Simulation summary

r²SCAN+rVV10 predicts that layered LCO (#166) has a density ρ of 5.17 g cm⁻³, a signed distance to the hull of all other phases (positive above) of -54 meV per atom and an E_coh per atom of 4.87 eV atom⁻¹. In the lab, it shows a density of 5.1 g/cm³ (layered, theoretical density).